Calculated properties

Compound  Symmetry  Theory  Result
Ca₂Au₂In  P4/mbm  r²SCAN  Bader volume averaged over Ca sites 13.8 Å3; Bader volume averaged over Au sites 31.4 Å3; Bader volume averaged over In sites 31.2 Å3
InHfTe₂  P-3m1  r²SCAN+rVV10  Bader volume averaged over In sites 30.4 Å3; Bader volume averaged over Hf sites 15.3 Å3; Bader volume averaged over Te sites 35.9 Å3
CoZr₄S₈  C2/m  r²SCAN  Bader volume averaged over Co sites 11.4 Å3; Bader volume averaged over Zr sites 12.5 Å3; Bader volume averaged over S sites 25.6 Å3
Ba₃IrO₅  Immm  r²SCAN  Bader volume averaged over Ba sites 23.6 Å3; Bader volume averaged over Ir sites 12.0 Å3; Bader volume averaged over O sites 13.4 Å3
PbCd₂MnO₆  P2₁/c  r²SCAN+U  Bader volume averaged over Pb sites 13.3 Å3; Bader volume averaged over Cd sites 13.7 Å3; Bader volume averaged over Mn sites 6.8 Å3; Bader volume averaged over O sites 11.7 Å3
Mg₃RhAg  Cmcm  r²SCAN  Bader volume averaged over Mg sites 6.8 Å3; Bader volume averaged over Rh sites 35.8 Å3; Bader volume averaged over Ag sites 29.9 Å3
NiCoSb2S2  P21  r²SCAN  Bader volume averaged over Ni sites 12.0 Å3; Bader volume averaged over Co sites 11.6 Å3; Bader volume averaged over Sb sites 20.6 Å3; Bader volume averaged over S sites 19.0 Å3
Cs2ReI6  Fm-3m  r²SCAN+rVV10  Bader volume averaged over Cs sites 38.5 Å3; Bader volume averaged over Re sites 17.3 Å3; Bader volume averaged over I sites 45.9 Å3
Ba₂Sb₃  P2₁/c  r²SCAN+rVV10  Bader volume averaged over Ba sites 29.7 Å3; Bader volume averaged over Sb sites 42.6 Å3
SrCaAg2P2  P-3m1  r²SCAN  Bader volume averaged over Sr sites 18.8 Å3; Bader volume averaged over Ca sites 13.7 Å3; Bader volume averaged over Ag sites 22.3 Å3; Bader volume averaged over P sites 27.6 Å3
LaPdGe₃  P2/m  r²SCAN  Bader volume averaged over La sites 22.1 Å3; Bader volume averaged over Pd sites 20.2 Å3; Bader volume averaged over Ge sites 20.8 Å3
Y12Rh6In  Im-3  r²SCAN  Bader volume averaged over Y sites 20.0 Å3; Bader volume averaged over Rh sites 30.1 Å3; Bader volume averaged over In sites 49.6 Å3
BaCuGa₂Si  Imm2  r²SCAN  Bader volume averaged over Ba sites 24.6 Å3; Bader volume averaged over Cu sites 17.0 Å3; Bader volume averaged over Ga sites 19.3 Å3; Bader volume averaged over Si sites 22.2 Å3
C₁₀H₁₃ClN₃O₃P  P-1  r²SCAN+rVV10  Bader volume averaged over C sites 9.2 Å3; Bader volume averaged over H sites 6.4 Å3; Bader volume averaged over P sites 3.4 Å3; Bader volume averaged over O sites 16.4 Å3; Bader volume averaged over N sites 15.8 Å3; Bader volume averaged over Cl sites 29.8 Å3
Na2SrV2O7  R32  r²SCAN  Bader volume averaged over Na sites 9.9 Å3; Bader volume averaged over Sr sites 18.3 Å3; Bader volume averaged over V sites 7.8 Å3; Bader volume averaged over O sites 20.3 Å3
YZr₅  P-62m  r²SCAN  Bader volume averaged over Y sites 18.4 Å3; Bader volume averaged over Zr sites 25.9 Å3
Ag₂P₃  C2/m  r²SCAN  Bader volume averaged over Ag sites 20.9 Å3; Bader volume averaged over P sites 18.7 Å3
ScHfIr  Pnma  r²SCAN  Bader volume averaged over Sc sites 11.7 Å3; Bader volume averaged over Hf sites 15.5 Å3; Bader volume averaged over Ir sites 32.8 Å3
BaSrBi  F-43m  r²SCAN+rVV10  Bader volume averaged over Ba sites 35.5 Å3; Bader volume averaged over Sr sites 27.4 Å3; Bader volume averaged over Bi sites 71.8 Å3
InZrBr₅  C2/c  r²SCAN+rVV10  Bader volume averaged over In sites 31.5 Å3; Bader volume averaged over Zr sites 12.9 Å3; Bader volume averaged over Br sites 36.2 Å3
Sr₃Mg₂Ga₉  Immm  r²SCAN  Bader volume averaged over Sr sites 19.1 Å3; Bader volume averaged over Mg sites 7.8 Å3; Bader volume averaged over Ga sites 25.5 Å3
Gd₃Co₂Ge₃  Cmcm  r²SCAN  Bader volume averaged over Gd sites 18.4 Å3; Bader volume averaged over Co sites 16.4 Å3; Bader volume averaged over Ge sites 23.1 Å3
Tl2CeBr6  R-3  r²SCAN+rVV10  Bader volume averaged over Tl sites 33.0 Å3; Bader volume averaged over Ce sites 18.5 Å3; Bader volume averaged over Br sites 37.1 Å3
Pd2P  Fm-3m  r²SCAN  Bader volume averaged over Pd sites 16.2 Å3; Bader volume averaged over P sites 13.6 Å3